[r2SCAN+U+rVV10] VOBrCl in No. 5: electron mass within layers = 1.4 m_e, electron density of states mass = 7.1 m_e, effective density of conduction states at 300 K = 4.8e+20 per cm³, distance to the next conduction band of its spin = 0.00 eV, hole mass = 6.3 m_e, hole mass within layers = 6.0 m_e
[r2SCAN+rVV10] C16H14K2N6O5 in C2: electron mass within layers = 3.4 m_e, electron density of states mass = 3.6 m_e, effective density of conduction states at 300 K = 1.7e+20 per cm³, distance to the next conduction band = 0.20 eV, hole mass = 13 m_e, hole mass within layers = 8.7 m_e
[r2SCAN+U+rVV10] CaCo2Mn4O12 in C2: electron mass within layers = 1.8 m_e, electron density of states mass = 3.4 m_e, effective density of conduction states at 300 K = 1.6e+20 per cm³, distance to the next conduction band of its spin = 0.01 eV, distance to the conduction bottom of the other spin = 0.52 eV, hole mass = 4.7 m_e
[r2SCAN+rVV10] SiTe2 (silicon ditelluride) in No. 14: electron mass within layers = 1.7 m_e, electron density of states mass = 3.1 m_e, effective density of conduction states at 300 K = 1.4e+20 per cm³, distance to the next conduction band = 0.00 eV, hole mass = 0.52 m_e, hole mass within layers = 0.53 m_e
[r2SCAN+rVV10] SnSb2Se5 in P1: electron mass within layers = 0.81 m_e, electron density of states mass = 1.3 m_e, effective density of conduction states at 300 K = 3.8e+19 per cm³, distance to the next conduction band = 0.27 eV, hole mass = 1.2 m_e, hole mass within layers = 0.81 m_e
[r2SCAN+rVV10] SnS (stannous sulfide) in No. 2: electron mass within layers = 0.75 m_e, electron density of states mass = 0.37 m_e, effective density of conduction states at 300 K = 5.7e+18 per cm³, distance to the next conduction band = 1.61 eV, hole mass = 0.30 m_e, hole mass within layers = 0.23 m_e [experimental value: SnS (orthorhombic, Pnma): hole mass = 0.95 m_e (density-of-states)]
[r2SCAN+rVV10] CdAlBr4 in P-1: electron mass within layers = 0.74 m_e, electron density of states mass = 0.65 m_e, effective density of conduction states at 300 K = 1.3e+19 per cm³, distance to the next conduction band = 1.33 eV, hole mass = 4.8 m_e, hole mass within layers = 5.2 m_e